compound	space group	method	cell volume [Å³]	number of atoms in the cell	volume per atom [Å³]
tetragonal Ba2AlNbO6	P4/mmm	r2SCAN meta-GGA	128.7	10	12.87